Calculated properties

Task: estimate the DFT (PBEsol) result for Fe2CoPtNi8 in Amm2 (-2.4% uniaxial strain along [001]).
Answer: magnetic moment 1.0 μB per atom